According to r2SCAN meta-GGA, Al2ZnPtLa (P4/nmm, no. 129) has an average atomic basin volume of lanthanum from Bader analysis of 22.1 Å^3, an average atomic basin volume of platinum from Bader analysis of 34.5 Å^3, an average atomic basin volume of zinc from Bader analysis of 21.7 Å^3 and an average atomic basin volume of aluminum from Bader analysis of 10.6 Å^3.

At the r2SCAN+rVV10 level, VCs6As4 (P63mc, no. 186) shows an average atomic basin volume of cesium from Bader analysis of 40.7 Å^3, an average atomic basin volume of vanadium from Bader analysis of 12.3 Å^3 and an average atomic basin volume of arsenic from Bader analysis of 44.0 Å^3.